Formula & Space group & System & Functional & Remark & Result \\
\hline
Zn$_{4}$ScCa & F-43m & Zr$_{\mathrm{Sc}}$, 1/4 substitution & DFT-HSE06 & - & density of states within about 0.4 eV of the Fermi energy 0.433 states/eV per atom \\
Co$_{3}$Si & Fm-3m & - & DFT (LDA) & - & density of states within about 0.4 eV of the Fermi energy 1.462 states/eV per atom; spin polarization near the Fermi level -64.87 %; largest atomic spin magnetic moment 1.280 Bohr magnetons \\
Ge$_{4}$Si$_{7}$C & Pm & - & DFT-r2SCAN & - & density of states within about 0.4 eV of the Fermi energy 0.056 states/eV per atom \\
La3Y3In2GaGe3 & C2 & - & r2SCAN+SOC & - & density of states within about 0.4 eV of the Fermi energy 0.680 states/eV per atom; mixing energy relative to LaYGaGe and LaYInGe in the Amm2 structure 4.555 meV per atom \\
CdAgCuAuSc$_{4}$ & R-3m & 2/2 SL & DFT-r2SCAN & - & density of states within about 0.4 eV of the Fermi energy 0.758 states/eV per atom \\
PuSe & Fm-3m & W substituting for Pu, 1 in 16 & DFT-r2SCAN & - & density of states within about 0.4 eV of the Fermi energy 1.535 states/eV per atom; spin polarization near the Fermi level 87.74 %; net spin magnetic moment per cell 87.35 Bohr magnetons; largest atomic spin magnetic moment 5.288 Bohr magnetons \\
bcc wolfram & - & - & DFT-r2SCAN & - & density of states within about 0.4 eV of the Fermi energy 0.433 states/eV per atom \\
NbHf$_{3}$C$_{2}$Si$_{2}$ & P-3m1 & ordered P-3m1 structure with 0% unlike-atom pairs & DFT-r2SCAN & - & density of states within about 0.4 eV of the Fermi energy 0.343 states/eV per atom \\
U$_{2}$PN$_{2}$ & I4/mmm & - & PBEsol+SOC & doubtful: the cells may be in different spin or electronic states, so their differences needn't come from the stated change & density of states within about 0.4 eV of the Fermi energy 1.474 states/eV per atom \\
Ti3MoSi4 & Cmc21 & - & HISS & - & density of states within about 0.4 eV of the Fermi energy 0.427 states/eV per atom \\
Y$_{4}$O & C2/c & - & DFT-r2SCAN & - & density of states within about 0.4 eV of the Fermi energy 1.226 states/eV per atom \\
TaW2Mo2Si10 & I4/mmm & - & SOGGA11 & - & density of states within about 0.4 eV of the Fermi energy 0.172 states/eV per atom \\